DFT results

Formula & Space group & Method & Remark & Result \\
\hline
SrPtP & P-6m2 & r2SCAN & - & unit cell volume (Z = 1) 66.00 Å³ \\
BiCaK & P4/nmm & PBEsol & - & unit-cell volume (Z = 2) 238.4 Å³; volume per atom 39.73 Å³ \\
Fe2BiScO6 & R3 & r2SCAN+rVV10 & not the ground state & cell volume (hexagonal axes, Z = 3) 349.8 Å³ \\
Zr2Y & Cmcm & r2SCAN & - & volume of the unit cell 314.6 Å³; number of atoms in the cell 12 \\
InCuO & P4322 & PBEsol & - & conventional cell volume (Z = 4) 213.3 Å³ \\
Ga2CuAgO4 & P-6m2 & r2SCAN & - & cell volume V (Z = 1) 91.44 Å³; volume per atom 11.43 Å³ \\
HfCo6Si6 & P6/mmm & PET-OMat-S (machine-learned potential) & - & cell volume V (Z = 1) 155.8 Å³; volume per atom 11.99 Å³ \\
SnCuNi2 & Fm-3m & PBE & - & unit-cell volume (16 atoms) 215.2 Å³; volume per atom 13.45 Å³ \\
ZnInGa2As3Te & Pmn21 & r2SCAN+rVV10 & - & volume of the unit cell 402.6 Å³; number of formula units Z 2 \\
AuCu14Ni & Amm2 & r2SCAN & - & unit-cell volume (Z = 2) 377.6 Å³ \\
copper chromite & I4_1/amd & r2SCAN+U & - & unit cell volume 285.3 Å³; number of formula units Z 4 \\
Zn2CdZr & F-43m & vdW-DF3-opt1 & - & unit cell volume (16 atoms) 279.5 Å³ \\
C14 Os2Zr & - & PBE & - & unit-cell volume (12 atoms) 203.3 Å³; volume per atom 16.94 Å³ \\
CeRb3F7 & Cm & r2SCAN & - & conventional cell volume 468.6 Å³; number of atoms in the cell 22 \\
ZrSiS & P4/nmm & PBEsol & - & cell volume V 99.62 Å³; number of atoms in the cell 6 \\
Zn9Cu3Ti & C2/m & r2SCAN & - & cell volume V 355.7 Å³; number of formula units Z 2 \\
LiUFe4P4 & Cmmm & PBEsol & - & unit-cell volume (20 atoms) 254.2 Å³ \\
Cs3ScF6 & Fm-3m & r2SCAN & - & unit cell volume (Z = 4) 893.1 Å³ \\
Hf3Sc5As8 & R-3m & r2SCAN & - & unit-cell volume (hexagonal axes, Z = 3) 965.0 Å³ \\
Zn2CdSe3 & P3m1 & PBEsol & - & unit cell volume (12 atoms) 290.4 Å³; volume per atom 24.20 Å³ \\
Co3FeMn4 & Pmmm & PBEsol & - & volume of the conventional unit cell (8 atoms) 87.76 Å³ \\
YAuZn & P63/mmc & r2SCAN & - & unit-cell volume 123.3 Å³; number of atoms in the cell 6; volume per atom 20.55 Å³ \\
PbTlNaO2 & P2_1/m & r2SCAN+rVV10 & - & volume of the conventional unit cell (Z = 2) 184.8 Å³ \\
MnFeGa & I4mm & PBEsol & - & unit cell volume 71.61 Å³; number of formula units Z 2; volume per atom 11.94 Å³ \\
VBa3O6 & Cmc2_1 & r2SCAN+U & - & conventional cell volume (40 atoms) 791.2 Å³ \\
NiCo2Si6 & I4/mmm & PET-OMat-S (machine-learned potential) & - & conventional cell volume 231.8 Å³; number of atoms in the cell 18; volume per atom 12.88 Å³ \\
GaInTi4C2 & R-3m & r2SCAN & - & unit-cell volume (hexagonal axes) 343.4 Å³; number of formula units Z 3 \\
Zr8TiHf3N4 & C2/m & PBEsol & - & unit-cell volume 553.7 Å³; number of formula units Z 2; volume per atom 17.30 Å³ \\
Cu4Lu3YC4 & Cmmm & PBEsol & - & cell volume V 704.9 Å³; number of atoms in the cell 48 \\
ordered Sr0.5Ba0.5Hf0.5Ti0.5O3 & P4/mmm & PBEsol & - & conventional cell volume 262.6 Å³; number of atoms in the cell 20; volume per atom 13.13 Å³ \\
Fe4NiIr7 & P-3m1 & r2SCAN & - & volume of the conventional unit cell 160.7 Å³; number of atoms in the cell 12; volume per atom 13.39 Å³ \\
Al2FeB2 & P4/mbm & r2SCAN & - & cell volume 95.00 Å³; number of atoms in the cell 10; volume per atom 9.500 Å³ \\